[r2SCAN] tetragonal HfOF in I41md, no. 109: unit-cell volume = 159.2 Å³, number of atoms in the cell = 12
[PBEsol] zinc-blende aluminum arsenide in F-43m, no. 216: unit-cell volume = 183.7 Å³, number of formula units Z = 4
[optB88-vdW] Heusler MgNi2Sb: unit-cell volume (16 atoms) = 236.3 Å³
[r2SCAN] triclinic CoPd2Ge8 in P-1, no. 2: unit-cell volume = 194.6 Å³, number of atoms in the cell = 11, volume per atom = 17.69 Å³
[r2SCAN+U] monoclinic KLiCeI5 in C2/c, no. 15: unit-cell volume = 1455 Å³, number of formula units Z = 4
[PBEsol] hexagonal tungsten trioxide in P6/mmm, no. 191: unit-cell volume (12 atoms) = 179.9 Å³
[PBEsol] triclinic RaIrPtSe5O in P1, no. 1: unit-cell volume (Z = 1) = 222.7 Å³
[r2SCAN] Zr5Ga3 in P63/mcm: unit-cell volume = 327.0 Å³, number of formula units Z = 2
[PET-MAD-S 1.6 (machine-learned potential)] C15 MgZn2 in Fd-3m, no. 227: unit-cell volume (24 atoms) = 383.5 Å³
[LDA] tetragonal Zr2Sn in I4/mmm, no. 139: unit-cell volume (12 atoms) = 260.3 Å³
[r2SCAN+rVV10] orthorhombic Na2MgPo2 in Ibam, no. 72: unit-cell volume = 652.2 Å³, number of formula units Z = 4
[PBEsol] cubic magnesium metasilicate perovskite: unit-cell volume = 43.03 Å³, number of formula units Z = 1